First-principles data

wurtzite cuprous hydride, -2.4% biaxial strain in the (0001) plane
functional: GGA-PBEsol
total energy per atom referenced to zero strain: 4.596 meV per atom
average of the two in-plane principal stresses (tension taken as positive): -3.861 GPa

(100)-oriented Au6Hf2Ru surface (C2/m, No. 12), 12.0 Å film
functional: BLYP
work function Φ: 4.2 eV

FO5TiTlW (Ima2, No. 46)
functional: HSE06 hybrid DFT
theoretical E_gap: 4.3 eV

FeMn4Nb (F-43m, No. 216)
functional: r2SCAN meta-GGA
colour parameter L*: 83
a* value: -1
CIELAB yellow-blue coordinate b*: 2
chroma in the CIE L*a*b* colour space: 2

MgPd3 (P63/mmc, No. 194)
functional: r2SCAN meta-GGA
colour parameter L*: 81
a* value: 0.00
CIELAB yellow-blue coordinate b*: 2
chroma in the CIE L*a*b* colour space: 2

t-elemental selenium, substitutional Mo impurity, 1.85% Mo
functional: DFT-LDA
net magnetic moment of the simulation cell (spin only): 2 μB
maximum atom-resolved spin moment: 1.420 μB

SrCa2MoN4 (Pmn21)
functional: r2SCAN meta-GGA
volume: 17 Å³ per atom

ScZrRuAg (P4mm)
functional: PET-OMat-S (machine-learned potential)
remark: without LO-TO splitting
ω_max(Γ): 243 cm-1

Au2BiCa (Amm2, No. 38)
functional: r2SCAN meta-GGA
ħω_p (intraband, unscreened): 5.47 eV
smallest eigenvalue of the unscreened plasma frequency tensor: 4.89 eV
lowest volume plasmon energy Ep: 11.16 eV
−ε1/ε2 at 633 nm: 0.34
solar absorptivity of the opaque material: 32 %
visible light transmittance of a 10 nm film: 23 %

Cr9O2S22Sr6 (R-3, No. 148), at 300 K
functional: r2SCAN meta-GGA
remark: metallic, and in good metals electrons carry most of the heat; the lattice part leaves out scattering by electrons, so may be too high
intragrain lattice thermal conductivity along a for a grain size of 100 nm: 1.0 W m-1 K-1
lattice thermal conductivity along the b axis within a single 100 nm grain: 1.0 W m-1 K-1
lattice thermal conductivity κL of an individual 100 nm crystallite along the c axis: 0.63 W m-1 K-1

Ba3Sb3Y (C2/c, No. 15)
functional: r2SCAN+rVV10 shifted to the HSE06 gap
long-wavelength refractive index: 3.24
optical dielectric constant: 10.5
real part of the complex refractive index at 589 nm: 3.79
zero-frequency electronic birefringence Δn(0): 0.261
birefringence at 589 nm: 0.224
direct absorption edge (α = 1 μm⁻¹): 1.02 eV

LaYO3 (001)/SrAs (10-10) interface
functional: r2SCAN+rVV10
work of separation: 1.19 J m⁻²
minimum distance across the interface d_min: 2.34 Å
interface dipole: 0.271 eV